Crystal  Symmetry  Functional  Largest instantaneous local magnetic moment along one axis from DMFT [Bohr magnetons]  max. long-lived local moment mz (DMFT, PM phase) [Bohr magnetons]
MgV4O10 (magnesium vanadium oxide)  P-1  r2SCAN+DMFT at 600 K, paramagnetic  1.54  0.96